Simulation summary

[r²SCAN+rVV10] Na₄LiPa₃Se₈ (sodium lithium protactinium selenide) (R3̄m): formation energy = -1.53 eV atom⁻¹
[DFT-r2SCAN] NpTi2O6 (C2/m): formation energy = -3.46 eV atom⁻¹
[DFT-r2SCAN] intermetallic Ag₃ZnAl₂ (Pmmn): formation energy = -0.04 eV atom⁻¹
[N12] Al₃InAsBi₃ (Pmm2): formation energy = 0.13 eV atom⁻¹
[r²SCAN+D3(BJ)-ATM] TiBrCl₂ (P1): formation energy = -1.85 eV atom⁻¹
[rMS-RPBEl] intermetallic TaIr₂Co (Ama2): formation energy = -0.52 eV atom⁻¹
[DFT (LDA)] KAlSe2 (C2) (remark: doubtful: it includes the strain energy of another functional's geometry): formation energy = -1.07 eV atom⁻¹
[DFT-r2SCAN] In₂B₂NSb₃ (P3m1): formation energy = 0.25 eV atom⁻¹
[r²SCAN+rVV10] K₂TeBr₂Cl₄ (P2₁/c): formation energy = -1.40 eV atom⁻¹
[DFT-r2SCAN] NiSnSe (nickel tin selenide) (Pca2₁): formation energy = -0.35 eV atom⁻¹
[MACE-MPA-0 (machine-learned potential)] intermetallic Co₄PdNi (Amm2): formation energy = 0.05 eV atom⁻¹
[DFT-r2SCAN] LiBa₃NbO₆ (lithium barium niobium oxide) (R3̄c): formation energy = -2.93 eV atom⁻¹
[DFT-r2SCAN] intermetallic LaGa₄ (Imma): formation energy = -0.48 eV atom⁻¹
[AM05] Sn₃Ge₃Se₂Te₄ (Cm): formation energy = -0.23 eV atom⁻¹
[DFT-r2SCAN] Mn₃Pd₁₂Sb (manganese palladium antimonide) (P4/mmm): formation energy = -0.37 eV atom⁻¹
[r²SCAN+rVV10] Sr₄PSe₂Br (P2/m): formation energy = -2.08 eV atom⁻¹